With HSE06+BSE, we obtain for RbZnCoH6 (P312) a lowest bright exciton energy of 2.786 eV.